Simulation summary

We ran PBEsol+DMFT on CaRhCoP2 (I-4m2) and found that its Sommerfeld coefficient γ is 11.650 mJ/(mol K²). When unstrained Rh (fcc, Fm-3m) is measured, the Sommerfeld coefficient is 4.9 mJ/(mol K²). When rhodium (Rh) (-2% biaxial strain in the (110) plane) is calculated with PBEsol+DMFT, the Sommerfeld coefficient γ is 3.544 mJ/(mol K²). When the (0001) face of potassium palladium arsenide K₄PdAs₂ (#166) (9.2 Å film) is calculated with PBEsol+DMFT, the Sommerfeld coefficient γ is 9.751 mJ/(mol K²). When NbWS4 (P2/m) is calculated with PBEsol+DMFT, the Sommerfeld coefficient γ is 10.242 mJ/(mol K²). When the titanium selenide Ti₃Se (#223) is calculated with PBEsol+DMFT, the Sommerfeld coefficient γ is 17.216 mJ/(mol K²). We ran PBEsol+DMFT on V₄CrCo₃ intermetallic (#123) (+2% biaxial strain in the (001) plane) and found that its Sommerfeld coefficient γ is 67.184 mJ/(mol K²). When unstrained NbTe2 (C2/m) is measured, the Sommerfeld coefficient is 3 mJ/(mol K²). We ran PBEsol+DMFT on 1T-niobium ditelluride (NbTe2) (+0.75% uniaxial strain along [11-20]) and found that its Sommerfeld coefficient γ is 5.604 mJ/(mol K²). When Nb₃Zn intermetallic (#223) is calculated with PBEsol+DMFT, the Sommerfeld coefficient γ is 14.592 mJ/(mol K²). When χ-WCo₃ (+3% biaxial strain in the (10-10) plane) is calculated with PBEsol+DMFT, the Sommerfeld coefficient γ is 21.636 mJ/(mol K²). We ran PBEsol+DMFT on the barium strontium cobalt phosphide BaSrCo₄P₈ (#123) and found that its Sommerfeld coefficient γ is 25.73 mJ/(mol K²). We ran PBEsol+DMFT on MnNi3S4 (P-43m) (-1.5% biaxial strain in the (110) plane) and found that its Sommerfeld coefficient γ is 10.032 mJ/(mol K²). We ran PBEsol+DMFT on the scandium titanium carbide Sc₃TiC₂ (#194) (at 6 GPa) and found that its Sommerfeld coefficient γ is 39.870 mJ/(mol K²). When a slab model of the (100) surface of zirconium nickel antimonide Zr₂Ni₂Sb (about 10 Å thick (on the ordered crystal's own axes), with Au for the outermost Ni) is calculated with PBEsol+DMFT, the Sommerfeld coefficient γ is 7.585 mJ/(mol K²). When MgSc₂Co intermetallic (#123) is calculated with PBEsol+DMFT, the Sommerfeld coefficient γ is 11.952 mJ/(mol K²). When VRu₂ intermetallic (#71) (-1.6% biaxial strain in the (100) plane) is calculated with PBEsol+DMFT, the Sommerfeld coefficient γ is 12.366 mJ/(mol K²). We ran PBEsol+DMFT on CoCu₅Al intermetallic (#107) and found that its Sommerfeld coefficient γ is 44.912 mJ/(mol K²). When Sc₃PtRh₂Ga₃ intermetallic (#189) is calculated with PBEsol+DMFT, the Sommerfeld coefficient γ is 13.761 mJ/(mol K²). We ran PBEsol+DMFT on the praseodymium titanium germanide PrTiGe (#129) (+0.8% biaxial strain in the (100) plane) and found that its Sommerfeld coefficient γ is 12.534 mJ/(mol K²). When the (100) surface of Ca4Rh2Zn3 (C2/m) (14.5 Å film) is calculated with PBEsol+DMFT, the Sommerfeld coefficient γ is 11.313 mJ/(mol K²). We ran PBEsol+DMFT on B2 NiTi (at 16 GPa) and found that its Sommerfeld coefficient γ is 7.416 mJ/(mol K²). When RuCuAl₄ intermetallic (#156) is calculated with PBEsol+DMFT, the Sommerfeld coefficient γ is 10.002 mJ/(mol K²). When the titanium gallium silicide TiGaSi (#63) (+2.4% biaxial strain in the (001) plane, other dimensions held) is calculated with PBEsol+DMFT, the Sommerfeld coefficient γ is 4.302 mJ/(mol K²). When ZrNiCuSi2 (I-4m2) is calculated with PBEsol+DMFT, the Sommerfeld coefficient γ is 3.285 mJ/(mol K²). We ran PBEsol+DMFT on Pt₃Ni₄ intermetallic (#12) and found that its Sommerfeld coefficient γ is 69.566 mJ/(mol K²).